Calculated properties

| crystal | space group | method | result |
|---|---|---|---|
| MgCo2Si4O10F2 | P1 | r2SCAN+U+rVV10 | cell volume V (19 atoms) 223.1 Å³ |
| LaTiSbO6 | P312 | DFT (r2SCAN) | cell volume V (Z = 1) 122.7 Å³ |
| Al2Ga2Se3S2 | Cm | DFT (r2SCAN) | cell volume V 361.7 Å³; number of atoms in the cell 18 |
| PbBi2O4 | R-3m | DFT (PBE) | cell volume V (hexagonal axes) 433.6 Å³; number of formula units Z 3; volume per atom 20.65 Å³ |
| Li3BiNi2O6 | Fddd | r2SCAN+U | cell volume V (96 atoms) 939.8 Å³ |
| ZrAl3-type Pd3In | I4/mmm | MACE-MPA-0 (machine-learned potential) | cell volume V (16 atoms) 265.7 Å³ |
| Cs2HgGeSe4 | I-4 | DFT (PBEsol) | cell volume V 536.2 Å³; number of formula units Z 2; volume per atom 33.51 Å³ |
| InGaNAs | R3m | DFT (PBE) | cell volume V (hexagonal axes) 476.3 Å³; number of formula units Z 6; volume per atom 19.85 Å³ |
| ordered MoSi1.5Ge0.5 | Amm2 | AM05 | cell volume V (12 atoms) 162.9 Å³; volume per atom 13.58 Å³ |
| LaYSi | I4/mmm | DFT (PBEsol) | cell volume V 321.2 Å³; number of atoms in the cell 12 |
| VTlF3 | Pm-3m | hybrid DFT (HSE06) | cell volume V (Z = 1) 74.84 Å³ |
| Sr2YWO6 | C2/m | r2SCAN+U | cell volume V (Z = 2) 280.4 Å³ |
| Ta5Pd | Cmmm | MACE-MPA-0 (machine-learned potential) | cell volume V 212.9 Å³; number of formula units Z 2; volume per atom 17.74 Å³ |
| CoPtGa2O6 | Pbcn | r2SCAN+U | cell volume V (40 atoms) 424.4 Å³ |
| WGe2 (tungsten digermanide) | Pnma | DFT (r2SCAN) | cell volume V (Z = 4) 188.9 Å³ |
| Cs2ThI6 | P-3m1 | DFT (r2SCAN) | cell volume V 445.5 Å³; number of atoms in the cell 9 |
| LiVAs | P4/nmm | DFT (PBEsol) | cell volume V 90.48 Å³; number of atoms in the cell 6; volume per atom 15.08 Å³ |
| SrAu2SiSSe3 | P1 | MACE-MPA-0 (machine-learned potential) | cell volume V (Z = 1) 220.0 Å³ |
| Sc2PtSn2 | Immm | DFT (r2SCAN) | cell volume V 218.8 Å³; number of atoms in the cell 10 |
| ScNiGa | P-62m | DFT (PBEsol) | cell volume V 136.0 Å³; number of formula units Z 3 |
| RaBa2Se3 | P-3m1 | PET-MAD-S 1.6 (machine-learned potential) | cell volume V (Z = 1) 225.8 Å³ |
| CuSb2GaSe5 | P3m1 | rVV10 | cell volume V 217.2 Å³; number of formula units Z 1 |
| SrMgOS | R3m | DFT (PBE) | cell volume V (hexagonal axes, Z = 3) 216.6 Å³ |
| SrCoN | Pbcm | DFT (r2SCAN) | cell volume V (24 atoms) 429.8 Å³ |